Compound & Space group & Theory & Result \\
\hline
MgNi$_9$Al$_2$ & P4/mmm & DFT-r2SCAN & mean atomic volume 11.2 Å³ per atom \\
Ge$_2$Sb$_2$Te$_5$(0001) (P-3m1)/C(111) (Fd-3m) & - & r²SCAN+rVV10 & minimum interfacial distance 2.47 Å \\